Q: What does r2SCAN+U give for K2NiZr2F12·6H2O (space group P21/c)?
A: The density of states effective mass for electrons is 9.6 m_0, the conduction-band effective DOS at 300 K is 7.4e+20 per cm³, the ΔE to next CB (same spin) is 0.00 eV, the absolute energy difference between the majority- and minority-spin conduction band edges is 0.48 eV, the effective hole mass is 17 m_0 and the hole density-of-states effective mass is 9.6 m_0.